With r²SCAN, we obtain for PbGe2 in P3m1 a unit cell volume of 340.4 Å³ and a number of atoms in the cell of 12.

With PET-OMat-S (machine-learned potential), we obtain for HfTaNbC3 (hafnium tantalum niobium carbide) in P3m1, trigonal a cell volume (6 atoms) of 70.14 Å³.

With r²SCAN, we obtain for Cu2HfTe3 (copper hafnium telluride) in C2/m, monoclinic a conventional cell volume (Z = 4) of 601.9 Å³ and a volume per atom of 25.08 Å³.

With GGA-PBEsol, we obtain for Sc2NbSiO7 in Cm, monoclinic a unit cell volume of 278.3 Å³ and a number of formula units Z of 2.

With rSCAN, we obtain for wurtzite GaN in P63mc a conventional cell volume of 46.75 Å³ and a number of atoms in the cell of 4.

Calculations on HfSnSi2O8 in I-4m2, tetragonal with SG4 yield a unit cell volume of 256.9 Å³, a number of formula units Z of 2 and a volume per atom of 10.71 Å³.

Calculations on lepidocrocite (HFeO2) in Cmcm, orthorhombic with r²SCAN (remark: not the ground state; doubtful: the cell's symmetry or starting geometry may have kept it from a lower structure) yield a volume of the unit cell of 140.2 Å³ and a number of atoms in the cell of 16.

With r²SCAN, we obtain for thortveitite-type In2Ge2O7 in C2/m, monoclinic a volume of the conventional unit cell (22 atoms) of 286.7 Å³.

With r²SCAN, we obtain for Mn2FeB2 (manganese iron boride) in P4/mbm, tetragonal a conventional cell volume (10 atoms) of 89.30 Å³.

Calculations on ordered Hf0.6Ti0.4Se2 in C2/m, monoclinic with r2SCAN+D3(BJ) yield a conventional cell volume (30 atoms) of 718.7 Å³ and a volume per atom of 23.96 Å³.

Calculations on AcOAt in P4/nmm, tetragonal with r2SCAN+rVV10 yield a unit cell volume of 177.5 Å³ and a number of formula units Z of 2.

With r2SCAN+D3(BJ), we obtain for Bi3SbTe6 in R3m, rhombohedral a cell volume (hexagonal axes, Z = 3) of 1031 Å³.